Calculations on ZrSe3 (P21/m) (on the r2SCAN+rVV10 structure) with B3LYP yield a computed smallest direct gap of 1.79 eV.
Calculations on hexagonal Pt2B(0001) on a hexagonal CuAlO2(11-20) substrate with r2SCAN+rVV10 (remark: this method failed a lab check: work of separation) yield a W_sep of 1.48 J/m².
With DFT-r2SCAN, we obtain for Mn2RuV3 (P4/mmm, No. 123) an unscreened free-carrier plasma energy ħω_p of 4.10 eV, a smallest principal value of unscreened ħω_p of 3.66 eV, an αs (opaque sample) of 42 %, a daylight transmittance of a 10 nm film of 19 % and a mean interband ε″ (800–2500 nm) of 42.
Calculations on Tl7Pb5 (Pmm2) with DFT-r2SCAN yield a cell volume per atom of 30.7 Å³ per atom.